DFT results

InCrBF6 in P1 was studied in DFT-PBEsol, where its cell volume per atom equals 16.4 Å³ per atom.
Within r²SCAN+rVV10, GeOSe2Sr in P2_12_12_1, No. 19 is found to have a modulus of elasticity in shear of 18 GPa and a modulus of elasticity in tension of 45 GPa.
Within optB86b-vdW, Ta2SnTe6 in C2/m is found to have an average DOS within approximately ±0.2 eV of the Fermi level of 0.485 states/eV per atom.
Y6Zn5Ga in Cmmm was studied in DFT (r2SCAN), where its volume-normalized absorption cross section of a small nanosphere in water (400–700 nm) equals 15 μm²/μm³ and its volume-normalized absorption cross section of a small nanosphere in water (700–1350 nm) equals 5.4 μm²/μm³.
A (1 0 0)-oriented surface of calcium scandium sulfide CaSc2S4 in Pnma, No. 62 (terminated by Ca over S, from the bulk band edges) was studied in DFT (r2SCAN), where its surface ionization energy equals 5.11 eV.
Y5Co2 in C2/c was studied in DFT (r2SCAN), where its stiffness matrix element C44 equals 28.0 GPa, its stiffness matrix element C55 equals 25.0 GPa, its stiffness matrix element C66 equals 10.4 GPa, its stiffness matrix element C15 equals 4.0 GPa, its stiffness matrix element C25 equals -1.4 GPa and its stiffness matrix element C35 equals 0.3 GPa.
Within DFT (LDA), rutile MoO2 in P42/mnm (+1.5% biaxial strain in the (110) plane) is found to have a maximum site-projected spin moment of 0.000 μ_B.
the AlGaN2 (10-10)–YIn interface was studied in r²SCAN with HSE06 band edges (remark: this method failed its lab check), where its Schottky barrier Φ_n equals 2.16 eV and its Schottky barrier Φ_p equals 2.02 eV.
the cesium sodium phosphide CsNaP3 in Fmmm, No. 69 was studied in r²SCAN+rVV10 shifted to the HSE06 gap, where its refractive index n_a at 589 nm equals 2.67, its n (E ∥ b, λ = 589 nm) equals 2.30 and its real part of the refractive index for E ∥ c at 589 nm equals 3.97.
A Sr-for-Ag substitution in silver tantalum sulfide AgTaS3 in Cmcm, No. 63 (at the chemical potential limit most favorable to the defect) was studied in r²SCAN with HSE06 band edges, where its defect formation energy of the +1 charge state for E_F at the valence band edge equals 1.12 eV and its defect formation energy of the 0 charge state for E_F at the valence band edge equals 1.48 eV.
The neutral Ga self-interstitial in GaIn3P3Sb in Amm2, No. 38 (supercell size: 32 atoms, reference: pure elements) was studied in SOGGA (remark: doubtful: it includes the strain energy of another functional's geometry), where its E_form equals 1.76 eV.
BrRb4Sb in C2/c, No. 15 was studied in r²SCAN+rVV10, where its average volume of rubidium atoms by Bader partitioning equals 35.5 Å^3, its average volume of antimony atoms by Bader partitioning equals 85.6 Å^3 and its average volume of bromine atoms by Bader partitioning equals 51.5 Å^3.
Within r²SCAN+rVV10, KO6Rb3Te2 in P-3, No. 147 is found to have a vertical energy gap from the conduction band edge to the next band up of 1.13 eV, a smallest energy separation to the next band among states near the valence band maximum of 0.18 eV, a lowest hole effective mass in any crystal direction of 1.35 m_0, a highest hole effective mass in any crystal direction of 4.65 m_0, an abs(E_v↑ − E_v↓) of 0.00 eV and a splitting between the top two valence bands at the VBM of 0.40 eV.
Within r²SCAN+rVV10, the thallium plutonium chloride TlPu2Cl6 in P-31m, No. 162 is found to have a theoretical band gap with SOC of 0.00 eV.
Within hybrid DFT (HSE06), a randomly mixed alloy of InVxP1−xO4 (x = 0.25) in Cmcm, No. 63 is found to have a theoretical VBM–CBM gap of 4.58 eV.
Within hybrid DFT (HSE06), As on the Ga site adjacent to Ga on the As site in gallium arsenide GaAs is found to have a metastable (2-/-) charge transition level above the VBM of 0.85 eV and a metastable (2-/-) charge transition level below the CBM of 0.50 eV.